Simulation summary

[HSE06+SOC] Ta2W2O11 in R-3m, electrons: Seebeck coefficient at 900 K (doping 1e+18 per cm³) = -638 μV/K, Seebeck coefficient at 900 K (doping 1e+19 per cm³) = -441 μV/K, Seebeck coefficient at 900 K (doping 1e+20 per cm³) = -253 μV/K, Seebeck coefficient at 900 K (doping 1e+21 per cm³) = -125 μV/K